tetragonal Na4SnS4 (space group P-421c, no. 114) was studied in r2SCAN, where its nearest neighbours (Sn–S) equals 2.41 Å and its nearest neighbours (Na–S) equals 2.80 Å.
Within HSE06, Mo on Zr's site in amorphous ZrO2 (remark: this method failed its lab check; a learned potential made the glass) is found to have a standard deviation over sites of the transition level above valence band (+2/+1) of 0.14 eV, a standard deviation over sites of the transition level above valence band (+1/0) of 0.21 eV and a standard deviation over sites of the transition level above valence band (0/-1) of 0.32 eV.
A nanosheet of tetragonal YBiO2I2 (space group P4mm, no. 99) (3 layers) was studied in r²SCAN+D3(BJ) (remark: doubtful), where its surface ionization energy equals 6.50 eV.
Within r2SCAN, tetragonal Ti5GaAl4 (space group P4/mmm, no. 123) is found to have a mean interband ε2 from 800 to 2500 nm of 25.
orthorhombic Ba3In2Ge2 (space group Immm, no. 71) was studied in r2SCAN, where its interband ε2 (3 eV) equals 12 and its interband ε2 (5 eV) equals 5.1.
Ta2Ir2InSb (space group I-42d) was studied in r2SCAN, where its volume equals 19.8 Å³/atom.
Zr2B (space group R-3m) was studied in r²SCAN+rVV10, where its bulk modulus equals 127 GPa.
orthorhombic WMo (space group Cmmm, no. 65) was studied in r2SCAN, where its field gradient Vzz (W) equals 4.15 ×10²¹ V/m², its field gradient's asymmetry (W) equals 0.64, its field gradient Vzz (Mo) equals -1.72 ×10²¹ V/m², its field gradient's asymmetry (Mo) equals 0.62, its quadrupole coupling size (Mo) equals 0.916 MHz and its highest NQR line (Mo) equals 0.258 MHz.
N-type carriers in tetragonal BeCdSn2As4 (space group I-42m, no. 121) was studied in r²SCAN + SOC (remark: The undoped crystal's own electrons and holes change the coefficient by 10 μV/K or more up to 10¹⁸ per cm³ at 600 K and up to 10¹⁹ at 900 K, and the second set's often at heavier doping and lower temperature too. Those values hang on the gap, and on giving electrons and holes the same relaxation time. r2SCAN usually makes a gap too narrow. HSE06 gives these bands a gap of 0.60 eV), where its Seebeck coefficient at 300 K (doping 1e+18 per cm³) equals -312 μV/K, its Seebeck coefficient at 300 K (doping 1e+19 per cm³) equals -136 μV/K and its Seebeck coefficient at 300 K (doping 1e+20 per cm³) equals -41 μV/K.
BaSi2-type BaGe2 was studied in r2SCAN, where its calculated least direct gap equals 0.92 eV. In the lab, it shows a band gap of 1.0 eV (orthorhombic).
monoclinic KLiTl2O2 (space group Cm, no. 8) was studied in r²SCAN+D3(BJ)-ATM, where its energy of formation equals -1.14 eV/atom.
Within r²SCAN+U and HSE06, monoclinic BaMnV2O8 (space group C2/m, no. 12) is found to have a static permittivity of 12.1.